elpasolite Cs<sub>2</sub>KEuF<sub>6</sub> | r²SCAN | magnetic moment 0.60 μB/atom
Sc<sub>3</sub>TaRh<sub>12</sub> (P4/mmm) | r²SCAN | electrons per atom (filled shells, Sc 3d) 1.8 | band centre from the Fermi level (filled shells, Sc 3d) -2.51 eV | electrons per atom (filled shells, Ta 5d) 3.7 | band centre from the Fermi level (filled shells, Ta 5d) -3.33 eV | electrons per atom (filled shells, Rh 4d) 8.3 | band centre from the Fermi level (filled shells, Rh 4d) -2.63 eV